Computed values

r²SCAN with spin–orbit coupling gives BiInSe3 (space group R3m) (remark: The undoped crystal's own electrons and holes change the coefficient by 10 μV/K or more up to 10¹⁸ per cm³ at 600 K and up to 10¹⁹ at 900 K, and the second set's often at heavier doping and lower temperature too. Those values hang on the gap, and on giving electrons and holes the same relaxation time. r2SCAN usually makes a gap too narrow. HSE06 gives these bands a gap of 0.64 eV) an a-axis electrical conductivity per relaxation time σ/τ of the undoped material at 300 K of 5.1e-05 ×10¹⁸ per Ω m s, an a-axis electrical conductivity per relaxation time σ/τ of the undoped material at 600 K of 0.021 ×10¹⁸ per Ω m s, an a-axis electrical conductivity per relaxation time σ/τ of the undoped material at 900 K of 0.22 ×10¹⁸ per Ω m s, a relaxation-time-normalized electrical conductivity of the undoped crystal parallel to the c axis at 300 K of 5.7e-05 ×10¹⁸ per Ω m s, a relaxation-time-normalized electrical conductivity of the undoped crystal parallel to the c axis at 600 K of 0.018 ×10¹⁸ per Ω m s and a relaxation-time-normalized electrical conductivity of the undoped crystal parallel to the c axis at 900 K of 0.16 ×10¹⁸ per Ω m s. HSE06 with spin–orbit coupling predicts that Ag2CdSnSeS3 (space group No. 8) has a ratio of electrical conductivity to relaxation time along the highest-conductivity axis at 600 K without doping of 7.9e-05 ×10¹⁸ per Ω m s, a ratio of electrical conductivity to relaxation time along the highest-conductivity axis at 900 K without doping of 0.0061 ×10¹⁸ per Ω m s, an undoped electrical conductivity over relaxation time along the second principal axis at 600 K of 6.4e-05 ×10¹⁸ per Ω m s, an undoped electrical conductivity over relaxation time along the second principal axis at 900 K of 0.0053 ×10¹⁸ per Ω m s, a lowest principal conductivity over scattering time at 600 K without doping of 6.3e-05 ×10¹⁸ per Ω m s and a lowest principal conductivity over scattering time at 900 K without doping of 0.0051 ×10¹⁸ per Ω m s. r²SCAN with spin–orbit coupling predicts that Ag3SF (space group No. 146) (remark: The undoped crystal's own electrons and holes change the coefficient by 10 μV/K or more up to 10¹⁸ per cm³ at 600 K and up to 10¹⁹ at 900 K, and the second set's often at heavier doping and lower temperature too. Those values, of which some even have their sign reversed, hang on the gap, and on giving electrons and holes the same relaxation time. r2SCAN usually makes a gap too narrow. HSE06 gives these bands a gap of 1.43 eV) has an undoped electrical conductivity over relaxation time at 600 K of 0.012 ×10¹⁸ per Ω m s and an undoped electrical conductivity over relaxation time at 900 K of 0.18 ×10¹⁸ per Ω m s. r²SCAN with spin–orbit coupling gives arsenopyrite-type rhodium diphosphide (remark: The undoped crystal's own electrons and holes change the coefficient by 10 μV/K or more up to 10¹⁹ per cm³ at 600 K and up to 10¹⁹ at 900 K, and the second set's often at heavier doping and lower temperature too. Those values hang on the gap, and on giving electrons and holes the same relaxation time. r2SCAN usually makes a gap too narrow. HSE06 gives these bands a gap of 0.81 eV) a lowest principal conductivity over scattering time at 300 K without doping of 0.00050 ×10¹⁸ per Ω m s, a lowest principal conductivity over scattering time at 600 K without doping of 0.13 ×10¹⁸ per Ω m s and a lowest principal conductivity over scattering time at 900 K without doping of 1.1 ×10¹⁸ per Ω m s. HSE06 with spin–orbit coupling gives ordered Mg0.5Hg0.5Te (space group No. 122) an a-axis electrical conductivity per relaxation time σ/τ of the undoped material at 900 K of 0.00098 ×10¹⁸ per Ω m s and a relaxation-time-normalized electrical conductivity of the undoped crystal parallel to the c axis at 900 K of 0.00094 ×10¹⁸ per Ω m s. r²SCAN with spin–orbit coupling predicts that AgNbTeO6 (space group P-31c) (remark: The undoped crystal's own electrons and holes change the coefficient by 10 μV/K or more up to 10¹⁸ per cm³ at 600 K and up to 10¹⁹ at 900 K, and the second set's often at heavier doping and lower temperature too. Those values, of which some even have their sign reversed, hang on the gap, and on giving electrons and holes the same relaxation time. r2SCAN usually makes a gap too narrow. HSE06 gives these bands a gap of 1.99 eV) has an undoped electrical conductivity over relaxation time at 600 K of 0.0034 ×10¹⁸ per Ω m s and an undoped electrical conductivity over relaxation time at 900 K of 0.094 ×10¹⁸ per Ω m s. HSE06 with spin–orbit coupling predicts that CaCuScSeS2 (space group Cmcm) has an a-axis electrical conductivity per relaxation time σ/τ of the undoped material at 900 K of 0.00048 ×10¹⁸ per Ω m s, an intrinsic b-axis conductivity per unit relaxation time (σ_b/τ) at T = 900 K of 7.1e-05 ×10¹⁸ per Ω m s and a relaxation-time-normalized electrical conductivity of the undoped crystal parallel to the c axis at 900 K of 0.00023 ×10¹⁸ per Ω m s. HSE06 with spin–orbit coupling predicts that ZnSnSbAs (space group No. 160) has an a-axis electrical conductivity per relaxation time σ/τ of the undoped material at 300 K of 0.017 ×10¹⁸ per Ω m s, an a-axis electrical conductivity per relaxation time σ/τ of the undoped material at 600 K of 0.41 ×10¹⁸ per Ω m s, an a-axis electrical conductivity per relaxation time σ/τ of the undoped material at 900 K of 1.6 ×10¹⁸ per Ω m s, a relaxation-time-normalized electrical conductivity of the undoped crystal parallel to the c axis at 300 K of 0.0097 ×10¹⁸ per Ω m s, a relaxation-time-normalized electrical conductivity of the undoped crystal parallel to the c axis at 600 K of 0.31 ×10¹⁸ per Ω m s and a relaxation-time-normalized electrical conductivity of the undoped crystal parallel to the c axis at 900 K of 1.3 ×10¹⁸ per Ω m s.